Simulation summary

| crystal | symmetry | case | functional | magnetic-ion contribution to the states at the poorer edge of the DMFT gap (0 if there is no gap or a wide band sets it) [%] | electronic heat capacity coefficient by DMFT [mJ/(mol K²)] |
|---|---|---|---|---|---|
| CoTi2S4 | Fd-3m, No. 227 | double counting: fixed, kelvin: 600 | PBEsol+DMFT at 600 K with a fixed double counting | 0.0 | 124.6 |
| FeNbMo2Se8 | Pmm2, No. 25 | - | PBEsol+DMFT at 600 K with a fixed double counting | 0.0 | 8.4 |